When orthorhombic rubidium barium tantalum oxide RbBa₂TaO₅ [Immm, No. 71] (-1.6% (010) biaxial strain) is calculated with GGA-PBEsol, the wavenumber of the lowest-lying optical phonon at the Brillouin zone centre (negative if imaginary) is 54.66 cm⁻¹, the mean clamped-ion dielectric constant is 4.244 and the n∞ (orientational average) is 2.060.
When graphite (C) [P63/mmc] (started as P63/mmc) is calculated with rev-vdW-DF2, the wavenumber of the lowest-lying optical phonon at the Brillouin zone centre (negative if imaginary) is 46.45 cm⁻¹.
When tetragonal Cu₂SnGeTe₄ [I4̄2m, No. 121] is calculated with r2SCAN meta-GGA, the wavenumber of the lowest-lying optical phonon at the Brillouin zone centre (negative if imaginary) is 23.06 cm⁻¹.
When cubic intermetallic LiTaRuPb [F4̄3m, No. 216] is calculated with PET-MAD-S 1.6+D3(BJ) (machine-learned potential), the wavenumber of the lowest-lying optical phonon at the Brillouin zone centre (negative if imaginary) is 139.2 cm⁻¹, the average lattice thermal conductivity at 300 K is 7.680 W m⁻¹ K⁻¹ and the isotopically pure lattice thermal conductivity κ_pure at 300 K, averaged over x, y and z is 7.716 W m⁻¹ K⁻¹.
When SbSO [I4/mmm] (+2% uniaxial strain along [110], other dimensions held) is calculated with PET-MAD-S 1.6 (machine-learned potential), the wavenumber of the lowest-lying optical phonon at the Brillouin zone centre (negative if imaginary) is -97.76 cm⁻¹.
When trigonal cadmium mercury zinc telluride CdHgZn₄Te₆ [P3m1, No. 156] is calculated with MACE-MPA-0+D3(BJ) (machine-learned potential), the wavenumber of the lowest-lying optical phonon at the Brillouin zone centre (negative if imaginary) is 18.12 cm⁻¹.
We ran r2SCAN meta-GGA on LaInF4 [C2/c] and found that its wavenumber of the lowest-lying optical phonon at the Brillouin zone centre (negative if imaginary) is -30.13 cm⁻¹.
We ran HSE06+D3 on triclinic C₄H₄O₂ [P1̄, No. 2] (at 1 GPa) and found that its wavenumber of the lowest-lying optical phonon at the Brillouin zone centre (negative if imaginary) is 74.91 cm⁻¹.
We ran GGA-PBEsol on monoclinic AlGa₂AsO₇ [Cm, No. 8] (at the lattice parameters of AlGa₂PO₇) and found that its wavenumber of the lowest-lying optical phonon at the Brillouin zone centre (negative if imaginary) is -30.54 cm⁻¹, its mean clamped-ion dielectric constant is 3.557 and its n∞ (orientational average) is 1.886.
When rhombohedral Hg₃S₂Te [R3m, No. 160] is calculated with GGA-PBEsol, the wavenumber of the lowest-lying optical phonon at the Brillouin zone centre (negative if imaginary) is 17.29 cm⁻¹.
We ran GGA-PBEsol on monoclinic intermetallic Ag₂CuZn [C2/m, No. 12] and found that its wavenumber of the lowest-lying optical phonon at the Brillouin zone centre (negative if imaginary) is 92.06 cm⁻¹.
When tetragonal intermetallic ZrTiPd [P4/nmm, No. 129] (+0.8% (001) biaxial strain) is calculated with r2SCAN meta-GGA, the wavenumber of the lowest-lying optical phonon at the Brillouin zone centre (negative if imaginary) is 83.00 cm⁻¹.
When NiPt2Pd [P4/mmm] is calculated with r2SCAN meta-GGA, the wavenumber of the lowest-lying optical phonon at the Brillouin zone centre (negative if imaginary) is 80.47 cm⁻¹.
We ran r2SCAN meta-GGA on hexagonal La₂Pd₂GeAs [P6̄m2, No. 187] (at 2 GPa) and found that its wavenumber of the lowest-lying optical phonon at the Brillouin zone centre (negative if imaginary) is 43.95 cm⁻¹.
When monoclinic CdZnHg₄Se₄Te₂ [Cm, No. 8] (at 4 GPa) is calculated with r2SCAN meta-GGA, the wavenumber of the lowest-lying optical phonon at the Brillouin zone centre (negative if imaginary) is 10.67 cm⁻¹.
We ran r2SCAN meta-GGA on monoclinic ordered Ga₀.₇₅Al₀.₂₅Sb [Cm, No. 8] and found that its wavenumber of the lowest-lying optical phonon at the Brillouin zone centre (negative if imaginary) is 42.05 cm⁻¹.